Computed values

When In2CuAgTeS3 [Cm] is calculated with N12, the unit cell volume is 389.3 Å³, the number of formula units Z is 2 and the volume per atom is 24.33 Å³. When MoGa2O6 [P4_2/mnm] is calculated with DFT-r2SCAN, the unit-cell volume is 185.7 Å³ and the number of atoms in the cell is 18.